Computed values

When PtCu2PbO4 [I4mm] is calculated with r2SCAN+U, the maximum altermagnetic splitting ΔE_max is 0.18 eV, the mean altermagnetic spin-splitting energy ⟨ΔE⟩ is 0.039 eV and the E(lowest non-altermagnetic order) − E(lowest altermagnetic order) is 0.0 meV per magnetic atom.

When iron(II) oxide (FeO) [P2] is calculated with r2SCAN+U, the maximum altermagnetic splitting ΔE_max is 0.35 eV, the mean altermagnetic spin-splitting energy ⟨ΔE⟩ is 0.070 eV and the E(lowest non-altermagnetic order) − E(lowest altermagnetic order) is 6.5 meV per magnetic atom.